Calculated properties

Compound & Symmetry & System & Functional & Remark & Result \\
\hline
tetragonal ordered AgCl0.75Br0.25 & #121 & - & DFT (LDA) & - & calculated direct gap Eg,dir 0.897 eV \\
hexagonal Mg1 Se2 Zr1 & #194 & - & evGW0@r2SCAN & - & calculated direct gap Eg,dir 1.302 eV \\
orthorhombic ordered In0.75Ga0.25P0.75Sb0.25 & #25 & - & mTASK & - & calculated direct gap Eg,dir 0.809 eV \\
In5NPSb3 & Cm & - & r2SCANh & doubtful & calculated direct gap Eg,dir 0.235 eV \\
trigonal Br6 La1 Na1 Sr1 & #143 & - & DFT-HSE06 & - & calculated direct gap Eg,dir 5.235 eV \\
triclinic C11H15AuCl2N2O2 & #1 & - & GW (G0W0 from r2SCAN) & - & calculated direct gap Eg,dir 4.052 eV \\
LiHfRhSn & F-43m & - & DFT-HSE06 & - & calculated direct gap Eg,dir 2.360 eV; directionally averaged hole effective mass (harmonic mean) 0.517 m_e \\
SnGe2Se2Te & Cmc21 & (110) surface, 11.4 Å film & HSEsol & - & calculated direct gap Eg,dir 1.430 eV \\